First-principles data

With SCAN, we obtain for HfZr2SnO8 (space group P-42m) (remark: doubtful: it includes the strain energy of another functional's geometry) an alloy formation enthalpy from the P-43m parent compounds Zr₃SnO₈ and Hf₃SnO₈ of 0.601 meV atom⁻¹.